Calculations on CuIr2 (P-3m1) with LDA yield a unit-cell volume of 39.58 Å³ and a number of atoms in the cell of 3.

Calculations on Eu2IF3 (P63/mmc) with r2SCAN+rVV10 yield a volume of the unit cell of 232.3 Å³, a number of atoms in the cell of 12 and a volume per atom of 19.36 Å³.

With r²SCAN, we obtain for Zr2TiCo3Cu6 (Cmcm) a cell volume V (48 atoms) of 621.4 Å³ and a volume per atom of 12.95 Å³.

With GGA-PBEsol, we obtain for ZrRuCo4 (F-43m) a cell volume V (Z = 4) of 298.6 Å³.